Simulation summary

orthorhombic Y2Ni3 (Cmce) was studied in DFT-r2SCAN, where its conventional cell volume equals 345.8 Å³ and its number of formula units Z equals 4.
Within DFT-PBEsol, tetragonal RuCoNiSi6 (I4mm) is found to have a conventional cell volume (Z = 2) of 240.1 Å³.
CdZnO2 (P-4m2) was studied in DFT-PBEsol, where its cell volume V (4 atoms) equals 55.57 Å³ and its volume per atom equals 13.89 Å³.
orthorhombic Ti3Co (Imm2) was studied in SevenNet-0 (machine-learned potential) (remark: doubtful: it relaxed to a cell whose proportions differ from the given one's by over 8%), where its unit cell volume (8 atoms) equals 121.2 Å³.
CaPbO2S (P4mm) was studied in DFT-r2SCAN, where its volume of the unit cell (Z = 1) equals 93.76 Å³ and its volume per atom equals 18.75 Å³.
Within PBEsol+D3(BJ), tetragonal Rb5CuO2Te (P4/mmm) is found to have a volume of the conventional unit cell (Z = 1) of 273.9 Å³ and a volume per atom of 30.43 Å³.
Within DFT-PBEsol, Cr3Si-type Mo3Sn is found to have a volume of the unit cell (Z = 2) of 130.0 Å³.
Sc2IrIn (P4/mmm) was studied in DFT-r2SCAN, where its unit cell volume (Z = 1) equals 78.24 Å³.
Within CHGNet 0.3.0 (machine-learned potential), orthorhombic Ag5Pd3Al (Imm2) is found to have a cell volume of 301.1 Å³, a number of formula units Z of 2 and a volume per atom of 16.73 Å³.
tetragonal ZnPdCu2 (P4/mmm) was studied in PET-OMat-S (machine-learned potential), where its conventional cell volume equals 52.82 Å³ and its number of formula units Z equals 1.
tetragonal WMn2Zn (P4/mmm) was studied in r2SCAN-L (remark: doubtful), where its unit cell volume (Z = 1) equals 53.38 Å³.
C10H8CdCl4N2 (P21/c) was studied in r2SCAN+rVV10, where its unit cell volume (Z = 2) equals 621.0 Å³.
Within DFT-r2SCAN, HfZrSiGeO8 (I-4m2) is found to have a unit cell volume (24 atoms) of 270.8 Å³.
tetragonal Pd7InPo2 (I4/mmm) was studied in DFT-r2SCAN, where its conventional cell volume (20 atoms) equals 364.8 Å³ and its volume per atom equals 18.24 Å³.
Within DFT-r2SCAN, orthorhombic CsZr14Ga4Si8Bi2 (Immm) is found to have a volume of the unit cell of 1176 Å³ and a number of formula units Z of 2.
Within r2SCAN+rVV10, Ru2O3(SO4) (P-1) is found to have a unit-cell volume of 228.8 Å³ and a number of formula units Z of 2.
Within DFT (LDA), Al7InN4P4 (Cm) is found to have a cell volume V of 478.6 Å³ and a number of formula units Z of 2.
Within PET-OMat-S (machine-learned potential), rhombohedral Li7NbO6 (R3) is found to have a volume of the unit cell (hexagonal axes) of 398.4 Å³ and a number of atoms in the cell of 42.
Within N12, cubic MgTiIrAl (F-43m) is found to have a cell volume V of 236.4 Å³, a number of formula units Z of 4 and a volume per atom of 14.78 Å³.
Na5MnS4 (Pmmn) was studied in DFT-r2SCAN, where its cell volume (Z = 2) equals 484.4 Å³.
Within DFT-HSE06, PbSnZnSe3 (I4mm) is found to have a cell volume V of 315.8 Å³, a number of atoms in the cell of 12 and a volume per atom of 26.32 Å³.
Within optB88-vdW, MgPd2Ag (F-43m) is found to have a unit-cell volume of 262.7 Å³ and a number of formula units Z of 4.
Within PET-OMat-S (machine-learned potential), MnN (I-4m2) is found to have a conventional cell volume of 39.86 Å³, a number of atoms in the cell of 4 and a volume per atom of 9.964 Å³.
monoclinic Li2MgSnTe4 (Pc) was studied in r2SCAN+rVV10, where its unit-cell volume equals 520.5 Å³ and its number of formula units Z equals 2.